DFT results

a cubic ScAl3(100)/cubic YNiBi(100) junction was studied in r²SCAN+rVV10, where its minimum atom–atom distance between film and substrate equals 2.38 Å and its interface dipole barrier equals 0.77 eV.

Within r²SCAN+rVV10, a fcc Al(111)/rhombohedral MgPSe3(0001) junction is found to have a minimum atom–atom distance between film and substrate of 2.42 Å and an interface dipole barrier of -0.862 eV.

Within r²SCAN+rVV10, P6/mmm TaB2(10-12) on C2221 Y3TaO7(110) is found to have a minimum atom–atom distance between film and substrate of 1.48 Å and an interface dipole barrier of 0.78 eV.

Within r²SCAN+rVV10, a hexagonal V2AlC(10-10)/cubic ScPdSb(110) junction is found to have a minimum atom–atom distance between film and substrate of 2.40 Å and an interface dipole barrier of 0.31 eV.